DFT results

We ran r²SCAN with HSE06 band edges on a Mg dopant on a Sc site in Sc11Nb3O24 (P1) (site 1a at 0.3 0.64 0.83, in the growth that favours it most) and found that its energy of formation for net charge +1 with the electron chemical potential at the VBM is 0.85 eV and its energy of formation for net charge -1 with the electron chemical potential at the VBM is 2.44 eV.
When a Ba dopant on a Rb site in Rb2AgAs3Se6 (P2_1/c) (site 4e at 0.28 0.63 0.61, in the growth that favours it most) is calculated with r²SCAN+rVV10 with HSE06 band edges (remark: further charges may be stable), the energy of formation for net charge +1 with the electron chemical potential at the VBM is -0.38 eV.
When a Li dopant on a Cd site in Cu2CdSnSe2S2 (C2) (in the growth that favours it most) is calculated with r²SCAN with HSE06 band edges, the energy of formation for net charge 0 with the electron chemical potential at the VBM is 0.66 eV and the energy of formation for net charge -1 with the electron chemical potential at the VBM is 0.71 eV.
When a Bi vacancy in orthorhombic bismuth metasilicate (Cmc2_1) (in the growth that favours it most) is calculated with r²SCAN with HSE06 band edges (remark: further charges may be stable), the energy of formation for net charge -3 with the electron chemical potential at the VBM is 8.32 eV.
We ran r²SCAN+rVV10 with HSE06 band edges on a Te interstitial in PbSnTe2 (R3m) (in the growth that favours it most) (remark: further charges may be stable) and found that its energy of formation for net charge 0 with the electron chemical potential at the VBM is 0.90 eV and its energy of formation for net charge -2 with the electron chemical potential at the VBM is 2.06 eV.
We ran r²SCAN+rVV10 with HSE06 band edges on a F dopant on a Se site in Sb4(P2Se6)3 (P2_1/c) (site 4e at 0.16 0.65 0.11, in the growth that favours it most) and found that its energy of formation for net charge +1 with the electron chemical potential at the VBM is -0.32 eV and its energy of formation for net charge -1 with the electron chemical potential at the VBM is 2.13 eV.
When a N dopant on a Te site in Ba6Te3SeS2 (C2/m) (site 4g at 0 0.34 0, in the growth that favours it most) is calculated with r²SCAN+rVV10 with HSE06 band edges, the energy of formation for net charge +1 with the electron chemical potential at the VBM is 1.70 eV, the energy of formation for net charge 0 with the electron chemical potential at the VBM is 2.24 eV and the energy of formation for net charge -1 with the electron chemical potential at the VBM is 3.57 eV.
When a N dopant on a Se site in Ag2BeGeSe4 (I-4) (in the growth that favours it most) is calculated with r²SCAN with HSE06 band edges, the energy of formation for net charge 0 with the electron chemical potential at the VBM is 3.01 eV and the energy of formation for net charge -1 with the electron chemical potential at the VBM is 3.07 eV.
When Al on Si's site in CaSi(BO3)2 (R-3) (in the growth that favours it most) is calculated with r²SCAN with HSE06 band edges, the energy of formation for net charge 0 with the electron chemical potential at the VBM is 1.00 eV and the energy of formation for net charge -1 with the electron chemical potential at the VBM is 2.76 eV.
We ran r²SCAN with HSE06 band edges on Sr on Ba's site in Ba3(PO4)2 (R-3m) (site 3a at 0 0 0, in the growth that favours it most) (remark: further charges may be stable) and found that its energy of formation for net charge 0 with the electron chemical potential at the VBM is 0.03 eV, its energy of formation for net charge -1 with the electron chemical potential at the VBM is 7.24 eV and its energy of formation for net charge -2 with the electron chemical potential at the VBM is 14.83 eV.
We ran r²SCAN+rVV10 with HSE06 band edges on a S antisite on the Cd site in ordered Mg0.2Cd0.8S (R3m) (site 3a at 0 0 0.4, in the growth that favours it most) and found that its energy of formation for net charge +2 with the electron chemical potential at the VBM is 1.35 eV, its energy of formation for net charge +1 with the electron chemical potential at the VBM is 1.49 eV, its energy of formation for net charge 0 with the electron chemical potential at the VBM is 2.09 eV, its energy of formation for net charge -1 with the electron chemical potential at the VBM is 3.83 eV and its energy of formation for net charge -2 with the electron chemical potential at the VBM is 5.31 eV.
When F on Te's site in Li8N2Te (I41md) (in the growth that favours it most) is calculated with r²SCAN with HSE06 band edges, the energy of formation for net charge +1 with the electron chemical potential at the VBM is -0.49 eV, the energy of formation for net charge 0 with the electron chemical potential at the VBM is 1.23 eV and the energy of formation for net charge -1 with the electron chemical potential at the VBM is 3.59 eV.